We ran r2SCAN+rVV10 on antifluorite rubidium(I) oxide and found that its ratio of bulk to shear moduli (K/G) is 2.60, its longitudinal elastic wave velocity (v$_{l}$) is 3.32 km/s, its transverse wave speed c$_{T}$ is 1.67 km/s, its mean acoustic wave velocity is 1.87 km/s, its Debye temperature is 191 K and its theoretical minimum κ$_{L}$ is 0.43 W m⁻¹ K⁻¹.

When tetragonal RuCo$_{2}$NiSi$_{8}$ in No. 123 (under biaxial strain of +3% in the (001) plane) is calculated with r²SCAN, the density of states within about 0.4 eV of the Fermi energy is 0.357 states/eV per atom and the avg. in-plane stress (+ = tension) is 4.126 GPa.

We ran r2SCAN + SOC on tetragonal Mn$_{7}$GaN$_{2}$ in No. 123 and found that its N orbital moment for magnetization along the c axis is -0.002 μB and its μ$_{orb}$ of N (spins ∥ a) is -0.001 μB.

When Zr5TiN6 in C2/m is calculated with r2SCAN with the coupling to phonons, the electronic specific heat coefficient γ calculated with r2SCAN is 19.08 mJ/(mol K²).

When BiS2 in C2/m is calculated with r2SCAN shifted to the HSE06 gap + SOC, the theoretical absorption edge offset above E$_{g}$ is 0.16 eV, the E$_{onset}$ (direct absorption, α = 10/μm) is 1.89 eV, the 589 nm absorption coefficient due to k-conserving transitions is 19 per μm and the photovoltaic efficiency limit of a 0.5 μm film from direct optical transitions is 25.8 %.

We ran HSE06 on monoclinic ordered Ba$_{0.5}$Sr$_{1.5}$Cu (110) in No. 12 (12.5 Å thick) and found that its density of states within about 0.2 eV of the Fermi energy is 0.704 states/eV per atom.

We ran r2SCAN+D3(BJ)-ATM on a $\mathrm{Au_{Ti}}$ center in tetragonal strontium titanium trioxide in No. 140 (1 in every 8 substituted) (remark: doubtful) and found that its total spin moment per cell is 0.111 μB and its largest local spin magnetic moment μ$_{spin}$ is 0.049 μB.

We ran r²SCAN on rhombohedral Ba$_{2}$RhPd in No. 160 (+2.25% [1$\bar{1}$00] uniaxial strain) and found that its unit-cell edge length a is 4.556 Å, its lattice parameter c is 26.05 Å, its density ρ is 5.241 g cm⁻³, its average nearest-neighbor distance is 2.929 Å, its d$_{min}$(Ba–first shell) is 3.262 Å and its longest Ba bond length in the first coordination shell is 3.361 Å.